r2SCAN predicts that La2Cu2O5 in P42/m has a S$_{vib}$(50 K) of 13.5 J/(mol K), a S$_{vib}$(100 K) of 53.1 J/(mol K), a S$_{vib}$(200 K) of 137.7 J/(mol K), a S$_{vib}$(298 K) of 206.1 J/(mol K), a S$_{vib}$(600 K) of 348.3 J/(mol K) and a S$_{vib}$(1000 K) of 459.9 J/(mol K). r2SCAN gives SmNiGa4 in Cmcm an E_above_hull of 18 meV per atom, a DOS at the Fermi level of 0.31 per eV per atom, an unrenormalised electronic heat capacity coefficient of 4.38 mJ/(mol K²) and a density of 7.85 g/cm^3. PBEsol+DMFT gives Nb$_{2}$V$_{3}$N$_{5}$ in P$\bar{6}$m2, no. 187 a coefficient of the T-linear term in the electronic heat capacity of 2.40 mJ/(mol K²). PBEsol+DMFT predicts that NiNb$_{2}$S$_{4}$Se$_{2}$ in C2/m, no. 12 (+1.2% shear strain between [001] and [010]) has a coefficient of the T-linear term in the electronic heat capacity of 4.581 mJ/(mol K²). r²SCAN+rVV10, harmonic gives La$_{3}$PtSn in Pnma, no. 62 an upper bound over lower bound of the lowest forbidden phonon frequency range (DFT-r2SCAN, 1 if there is none) of 1, a ZPVE (r²SCAN) of 16.7 meV per atom and a vibrational entropy S$_{vib}$ at 298 K (r2SCAN) of 240.0 J/(mol K). r2SCAN gives anti-ThCr2Si2-type Er$_{2}$BiO$_{2}$ (remark: 4f levels left out) an E_above_hull of 0.0 meV per atom, a DOS at the Fermi level of 0.11 per eV per atom, an unrenormalised electronic heat capacity coefficient of 1.30 mJ/(mol K²), a density of 9.82 g/cm^3 and a heat of formation with spin-orbit effects included of -2.991 eV atom⁻¹. r2SCAN predicts that Co$_{3}$Ni in P6$_{3}$/mmc, no. 194 has an isochoric heat capacity C$_{V}$ at T = 50 K of 12.0 J/(mol K), an isochoric heat capacity C$_{V}$ at T = 100 K of 48.0 J/(mol K), an isochoric heat capacity C$_{V}$ at T = 200 K of 81.2 J/(mol K), an isochoric heat capacity C$_{V}$ at T = 298 K of 90.8 J/(mol K), an isochoric heat capacity C$_{V}$ at T = 600 K of 97.6 J/(mol K) and an isochoric heat capacity C$_{V}$ at T = 1000 K of 98.8 J/(mol K). r²SCAN, quasi-harmonic to first order, at constant pressure, with the electrons' part, if any predicts that PaCoC2 in P4/nmm has a r2SCAN-calculated heat capacity Cp at 300 K of 80.0 J/(mol K). r2SCAN gives Hf$_{2}$ZrTiN in P4/mmm, no. 123 an E_above_hull of 117 meV per atom, a cohesion energy of 6.33 eV atom⁻¹, a DOS at the Fermi level of 0.97 per eV per atom, an unrenormalised electronic heat capacity coefficient of 11.45 mJ/(mol K²), a density of 9.81 g/cm^3 and a heat of formation with spin-orbit effects included of -0.756 eV atom⁻¹. r2SCAN gives Y$_{2}$Cu$_{3}$Zn in Fmmm, no. 69 an E_above_hull of 23 meV per atom, a cohesion energy of 3.84 eV atom⁻¹, a DOS at the Fermi level of 0.72 per eV per atom, an unrenormalised electronic heat capacity coefficient of 10.20 mJ/(mol K²) and a density of 6.42 g/cm^3. r2SCAN gives CrCo$_{2}$Rh$_{9}$ in P4/mmm, no. 123 an E_above_hull of 20 meV per atom, a cohesion energy of 5.20 eV atom⁻¹, a DOS at the Fermi level of 0.89 per eV per atom, an unrenormalised electronic heat capacity coefficient of 25.2 mJ/(mol K²) and a density of 11.36 g/cm^3. PBEsol+DMFT gives ZrRuIrSi$_{2}$ in I$\bar{4}$m2, no. 119 a coefficient of the T-linear term in the electronic heat capacity of 4.655 mJ/(mol K²). PBEsol+DMFT predicts that MnNi$_{3}$Se$_{4}$ in P$\bar{4}$3m, no. 215 has a coefficient of the T-linear term in the electronic heat capacity of 11.520 mJ/(mol K²). r²SCAN+rVV10, harmonic, at constant volume predicts that SrPtSn in Pnma, no. 62 has an isochoric heat capacity at 298 K from r2SCAN harmonic lattice dynamics of 72.9 J/(mol K). r2SCAN predicts that GaSn4 in C2/m has an E_above_hull of 227 meV per atom, a cohesion energy of 2.95 eV atom⁻¹, a DOS at the Fermi level of 0.48 per eV per atom, an unrenormalised electronic heat capacity coefficient of 5.60 mJ/(mol K²), a density of 6.96 g/cm^3 and a heat of formation with spin-orbit effects included of 0.231 eV atom⁻¹. r²SCAN+U predicts that ZnCr$_{2}$O$_{6}$ in C2/m, no. 12 has a S$_{vib}$(50 K) of 13.5 J/(mol K), a S$_{vib}$(100 K) of 45.9 J/(mol K), a S$_{vib}$(200 K) of 116.1 J/(mol K), a S$_{vib}$(298 K) of 174.6 J/(mol K), a S$_{vib}$(600 K) of 304.2 J/(mol K) and a S$_{vib}$(1000 K) of 411.3 J/(mol K). r2SCAN gives RhIrAl2 in Fm-3m an E_above_hull of 0.0 meV per atom, a cohesion energy of 6.04 eV atom⁻¹, a DOS at the Fermi level of 0.29 per eV per atom, an unrenormalised electronic heat capacity coefficient of 2.76 mJ/(mol K²), a density of 10.88 g/cm^3 and a heat of formation with spin-orbit effects included of -1.091 eV atom⁻¹. r2SCAN predicts that Sc$_{4}$Co$_{7}$Ge$_{6}$ in Im$\bar{3}$m, no. 229 has an isochoric heat capacity C$_{V}$ at T = 50 K of 66 J/(mol K), an isochoric heat capacity C$_{V}$ at T = 100 K of 219 J/(mol K), an isochoric heat capacity C$_{V}$ at T = 200 K of 352 J/(mol K), an isochoric heat capacity C$_{V}$ at T = 298 K of 389 J/(mol K), an isochoric heat capacity C$_{V}$ at T = 600 K of 415 J/(mol K) and an isochoric heat capacity C$_{V}$ at T = 1000 K of 420 J/(mol K). PBEsol+DMFT predicts that the (1 0 0) surface of LaRuAsO in P4/nmm, no. 129 (6.1 Å film) has a coefficient of the T-linear term in the electronic heat capacity of 7.064 mJ/(mol K²). PBEsol+DMFT predicts that FeIr$_{2}$Al$_{4}$ in I4/mmm, no. 139 has a coefficient of the T-linear term in the electronic heat capacity of 7.168 mJ/(mol K²). When Ag3Sn (Pmmn) is measured, the melting point is 480 °C (ε, incongruent). PET-MAD, by thermodynamic integration predicts that orthorhombic Ag$_{3}$Sn has a m.p. (universal ML force field) of 643 K, a uMLIP-predicted latent heat of melting of 29.2 kJ/mol and a ΔV/V on melting (uMLIP) of 4.9 %. PBEsol+DMFT gives Ti$_{3}$MnPd$_{4}$ in P4/mmm, no. 123 (-1.6% biaxial strain in the (001) plane) a coefficient of the T-linear term in the electronic heat capacity of 13.296 mJ/(mol K²). PBEsol+DMFT gives Nb3CAs in Cmcm a coefficient of the T-linear term in the electronic heat capacity of 6.685 mJ/(mol K²). r2SCAN gives FeCo$_{6}$Ni$_{5}$ in Immm, no. 71 an E_above_hull of 46 meV per atom, a cohesion energy of 4.70 eV atom⁻¹, a DOS at the Fermi level of 0.85 per eV per atom, an unrenormalised electronic heat capacity coefficient of 24.0 mJ/(mol K²) and a density of 9.04 g/cm^3. r2SCAN gives Sr2PdIn2 in C2/m an E_above_hull of 31 meV per atom, a cohesion energy of 3.12 eV atom⁻¹, a DOS at the Fermi level of 0.53 per eV per atom, an unrenormalised electronic heat capacity coefficient of 6.20 mJ/(mol K²) and a density of 5.70 g/cm^3. r2SCAN predicts that SrYCu$_{10}$ in Pmmm, no. 47 has an E_above_hull of 2 meV per atom, a cohesion energy of 3.86 eV atom⁻¹, a DOS at the Fermi level of 0.46 per eV per atom, an unrenormalised electronic heat capacity coefficient of 12.8 mJ/(mol K²) and a density of 7.45 g/cm^3. r²SCAN+rVV10 predicts that Ta4MoSe10 in R3m has an E_above_hull of 11 meV per atom, a cohesion energy of 5.32 eV atom⁻¹, a DOS at the Fermi level of 0.39 per eV per atom, an unrenormalised electronic heat capacity coefficient of 13.8 mJ/(mol K²), a density of 8.12 g/cm^3 and a heat of formation with spin-orbit effects included of -0.892 eV atom⁻¹. r²SCAN+rVV10 gives tetragonal InMnAg₂Se₄ in I4̄, tetragonal a S$_{vib}$(50 K) of 74.4 J/(mol K), a S$_{vib}$(100 K) of 156.0 J/(mol K), a S$_{vib}$(200 K) of 272.0 J/(mol K), a S$_{vib}$(298 K) of 347.2 J/(mol K), a S$_{vib}$(600 K) of 484.0 J/(mol K) and a S$_{vib}$(1000 K) of 584.8 J/(mol K). r2SCAN predicts that La$_{8}$RuIr$_{2}$Pt in P2/m, no. 10 has an E_above_hull of 27 meV per atom, a cohesion energy of 5.43 eV atom⁻¹, a DOS at the Fermi level of 0.81 per eV per atom, an unrenormalised electronic heat capacity coefficient of 22.9 mJ/(mol K²), a density of 7.36 g/cm^3 and a heat of formation with spin-orbit effects included of -0.606 eV atom⁻¹. r2SCAN gives Ba$_{2}$MgGa$_{2}$P$_{4}$ in C2/m, no. 12 a S$_{vib}$(50 K) of 37.8 J/(mol K), a S$_{vib}$(100 K) of 108.0 J/(mol K), a S$_{vib}$(200 K) of 223.2 J/(mol K), a S$_{vib}$(298 K) of 304.2 J/(mol K), a S$_{vib}$(600 K) of 454.5 J/(mol K) and a S$_{vib}$(1000 K) of 567.9 J/(mol K). r2SCAN gives brownmillerite barium indate (Ba2In2O5) an isochoric heat capacity C$_{V}$ at T = 50 K of 50.4 J/(mol K), an isochoric heat capacity C$_{V}$ at T = 100 K of 108.0 J/(mol K), an isochoric heat capacity C$_{V}$ at T = 200 K of 167.4 J/(mol K), an isochoric heat capacity C$_{V}$ at T = 298 K of 192.6 J/(mol K), an isochoric heat capacity C$_{V}$ at T = 600 K of 215.1 J/(mol K) and an isochoric heat capacity C$_{V}$ at T = 1000 K of 221.4 J/(mol K). PBEsol+DMFT predicts that TiCo$_{2}$B$_{4}$ in Immm, no. 71 has a coefficient of the T-linear term in the electronic heat capacity of 7.903 mJ/(mol K²).